Computed values

1. ordered Pd₃Te₀.₂₅Se₀.₂₅S₀.₅ (Imm2): HSE06 conventional cell volume 526.0 Å³, number of atoms in the cell 32
2. CZr₂ (P3̄m1): r2SCAN conventional cell volume 52.39 Å³, number of formula units Z 1
3. Ca₂InPd (P4/mmm): r2SCAN conventional cell volume 99.12 Å³, number of formula units Z 1, volume per atom 24.78 Å³
4. K2LiRhH6 (Fm-3m): PET-OMAD-S (machine-learned potential) conventional cell volume 473.6 Å³, number of atoms in the cell 40